- YInSe₃ [P3m1], for T = 300 K: r2SCAN+rVV10 v_median of heat carriers along the axis of smallest κ 1.1 km/s, median heat-carrier lifetime in the least thermally conductive direction 47 ps
- Ba₂PdGe [Amm2]: r2SCAN meta-GGA average volume per atom 32.5 Å3/atom